Calculated properties

Task: estimate the DFT-r2SCAN result for FeCoGe2 (P-31m, trigonal).
Answer: ΔEf -0.03 eV/atom

Task: estimate the DFT-r2SCAN result for Y5Rh4Pd (P4/mmm, tetragonal).
Answer: C11 151 GPa, C12 92.3 GPa, C13 93.0 GPa, C33 148 GPa, C44 36.9 GPa and C66 33.4 GPa

Task: estimate the DFT-r2SCAN result for Ti4CuGe3 (I4/mcm, tetragonal).
Answer: distance between nearest copper atoms 2.48 Å, distance between nearest germanium atoms 2.48 Å, Cu–Ge nearest-neighbor distance 2.51 Å and Ti–Ge nearest-neighbor distance 2.63 Å

Task: estimate the r2SCAN+SOC result for neutral Sr_Sn (8-fold site) in Sr5Au2Sn5 (C2/m, monoclinic) (supercell size: 36 atoms) (remark: doubtful: a label or description may not fit the structure that was computed).
Answer: density of states within about 0.4 eV of the Fermi energy 0.447 states/eV per atom

Q: What does r2SCAN+rVV10 give for NbSnPt2S8 (P2/m, monoclinic)?
A: The density of states within about 0.4 eV of the Fermi energy is 0.196 states/eV per atom, the polycrystalline shear modulus in the Voigt-Reuss-Hill approximation is 29.58 GPa, the E_Hill is 72.56 GPa and the Poisson's ratio (Voigt–Reuss–Hill average) is 0.227.

Q: What does DFT-r2SCAN give for Ti4PN3 (P6_3/mmc, hexagonal)?
A: The unscreened Drude ħω_p is 3.05 eV, the minimum unscreened ħω_p over polarizations is 2.89 eV, the lowest plasmon frequency is 16.05 eV, the plasmonic figure of merit −ε′/ε″ at 633 nm is 1.0, the solar absorptivity of the opaque material is 34 % and the VLT (10 nm film) is 33 %.

Q: What does r2SCAN+rVV10 give for Sn2OF2 (C2/m, monoclinic)?
A: The ΔEf is -2.04 eV/atom.

Q: What does DFT-HSE06 give for the (111) surface of Co8N (Fm-3m) (4.1 Å film) (remark: doubtful: the cells may be in different spin or electronic states, so their differences needn't come from the stated change)?
A: The magnetic moment per atom is 1.69 Bohr magnetons per atom.